First-principles data

At the r2SCAN level, Sc2GeO5 [C2/c, monoclinic] shows a unit cell volume (96 atoms) of 1218 Å³.
At the SevenNet-0 (machine-learned potential) level, SnSi4Ge5 [I-4m2, tetragonal] shows a unit cell volume of 463.5 Å³ and a number of formula units Z of 2.
According to optB88-vdW, Nb2SeS2 [P21/m] has a unit cell volume of 192.6 Å³ and a number of atoms in the cell of 10.
According to PBEsol, W4GaGeC2 [P-6m2, hexagonal] has a unit cell volume of 105.2 Å³ and a number of atoms in the cell of 8.
At the rigid-ion Morse (force field) level, TiO2 [P3221, trigonal] shows a unit cell volume of 172.7 Å³ and a number of atoms in the cell of 9.
At the r2SCAN level, β-LiPb shows a unit cell volume (Z = 1) of 44.38 Å³.
At the MACE-MPA-0 (machine-learned potential) level, BaIrGeO6 [P312] shows a unit cell volume (9 atoms) of 137.4 Å³.
At the r2SCAN+rVV10 level, TlIn3I3Br [Pm] shows a unit cell volume (8 atoms) of 284.0 Å³.
At the r2SCAN level, Ti2NiPtGe2 [P-4m2, tetragonal] shows a unit cell volume of 97.16 Å³ and a number of formula units Z of 1.
At the PET-OMat-S (machine-learned potential) level, K2Rh2Se3S [Cm, monoclinic] shows a unit cell volume of 366.7 Å³, a number of formula units Z of 2 and a volume per atom of 22.92 Å³.
At the MACE-MPA-0 (machine-learned potential) level, Cu5Ge [R32, rhombohedral] shows a unit cell volume (hexagonal axes, 18 atoms) of 225.8 Å³.
According to r2SCAN, orthorhombic-I HfO2 [Pbca] has a unit cell volume (Z = 8) of 265.2 Å³.
At the r2SCAN level, Pr7GaNb8O32 [C2, monoclinic] shows a unit cell volume of 1281 Å³ and a number of atoms in the cell of 96.
At the r2SCAN level, La2Os3Al [R-3m, rhombohedral] shows a unit cell volume (hexagonal axes, 18 atoms) of 348.8 Å³ and a volume per atom of 19.38 Å³.
According to PET-MAD-S 1.6 (machine-learned potential), CuAu-type InGaP2 has a unit cell volume of 91.46 Å³ and a number of formula units Z of 1.
According to r2SCAN, TlAgTe [P4/nmm, tetragonal] has a unit cell volume (6 atoms) of 178.4 Å³.